compound  symmetry  theory  result
Mg$_{2}$SSe  P3m1  GGA-PBE  unit cell volume 99.74 Å³; number of formula units Z 1
CrF2  P21/c  GGA-PBEsol  unit cell volume (6 atoms) 77.76 Å³; volume per atom 12.96 Å³
Ni$_{8}$Ag  I4/mmm  MACE-MPA-0 (machine-learned potential)  unit cell volume 210.0 Å³; number of formula units Z 2; volume per atom 11.66 Å³
vacancy-ordered double perovskite Cs$_{2}$TiCl$_{6}$  -  GGA-PBE  unit cell volume (36 atoms) 1190 Å³; volume per atom 33.07 Å³
cooperite (PtS)  -  r²SCAN  unit cell volume (4 atoms) 74.70 Å³; volume per atom 18.67 Å³
Ru4HfZrSi4  P4/mmm  r²SCAN  unit cell volume (10 atoms) 154.2 Å³; volume per atom 15.42 Å³
Ta$_{4}$Os$_{2}$NiPdSn$_{4}$  I-4  GGA-PBEsol  unit cell volume (Z = 2) 459.0 Å³; volume per atom 19.13 Å³
Ga2S2Te  I41md  GGA-PBE  unit cell volume (20 atoms) 539.1 Å³
Mg$_{2}$InPN$_{4}$  Pmn2$_{1}$  r²SCAN  unit cell volume 190.6 Å³; number of atoms in the cell 16; volume per atom 11.91 Å³
SrAlNbO$_{5}$  C2/c  r²SCAN  unit cell volume 425.0 Å³; number of formula units Z 4
YZr2Ni9  P4/mmm  r²SCAN  unit cell volume 158.0 Å³; number of atoms in the cell 12; volume per atom 13.17 Å³
Al$_{2}$Se$_{3}$S$_{2}$  Cm  GGA-PBEsol  unit cell volume 310.7 Å³; number of formula units Z 2
trigonal PrAg3Se3  P-31m  r²SCAN+rVV10  unit cell volume 339.4 Å³; number of atoms in the cell 14
MgCo$_{2}$O$_{4}$  Pmmn  MACE-MPA-0 (machine-learned potential)  unit cell volume (Z = 4) 280.9 Å³
Hg$_{2}$AsCl  R3m  GGA-PBE  unit cell volume (hexagonal axes) 387.9 Å³; number of formula units Z 3; volume per atom 32.33 Å³
CaPdGe$_{3}$  Pm-3n  r²SCAN  unit cell volume 768.0 Å³; number of formula units Z 8